Compound & Space group & Theory & Remark & Result \\
\hline
CaCu5-type YbNi$_5$ & - & r²SCAN & - & net magnetic moment 2.77 μB per formula unit \\
NaB$_2$F$_7$ & C2, no. 5 & r²SCAN & - & total spin moment 0.00 μB/formula unit \\
CuPt-ordered InGaAs$_2$ & R3m, no. 160 & r²SCAN & - & total spin moment 0.00 μB/formula unit \\
Mg3Nd & Fm-3m & GGA-PBEsol & other calculations of this phase find no net moment & magnetic moment 3.62 μB per formula unit \\